| crystal | space group | system | method | remark | result |
|---|---|---|---|---|---|
| Ac2MnO5 | Pnma | temperature: 300 | hybrid DFT (HSE06) | without scattering by spins | HSE06 BTE lattice thermal conductivity κ_L in the best-conducting direction at 300 K 2.21 W/(m·K); HSE06-BTE average κ_lat at 300 K with no isotope scattering 1.53 W/(m·K); κ_L along a at 300 K (HSE06, BTE) 1.35 W/(m·K); lattice thermal conductivity κ_b at 300 K from HSE06 BTE calculations 2.21 W/(m·K); lattice thermal conductivity along the c axis at 300 K (BTE, HSE06) 1.02 W/(m·K) |
| chalcopyrite MgSnAs2 | I-42d | - | hybrid DFT (HSE06) | - | HSE06 BTE lattice thermal conductivity κ_L in the best-conducting direction at 300 K 14.53 W/(m·K) |
| NaNdMo2O8 | I-4 | - | hybrid DFT (HSE06) | - | HSE06 BTE lattice thermal conductivity κ_L in the best-conducting direction at 300 K 2.39 W/(m·K) |
| Cu3K5O4 | P-1 | temperature: 300 | hybrid DFT (HSE06) | - | HSE06 BTE lattice thermal conductivity κ_L in the best-conducting direction at 300 K 0.99 W/(m·K); HSE06-BTE average κ_lat at 300 K with no isotope scattering 0.76 W/(m·K); τ_4ph⁻¹/τ_tot⁻¹ for heat-carrying phonons at T = 300 K (HSE06, Boltzmann equation) 18.6 %; phonon MFP at 50% of cumulative κ_L at 300 K from the HSE06 Boltzmann transport equation 5.8 nm; κ_L along a at 300 K (HSE06, BTE) 0.95 W/(m·K); lattice thermal conductivity κ_b at 300 K from HSE06 BTE calculations 0.74 W/(m·K) |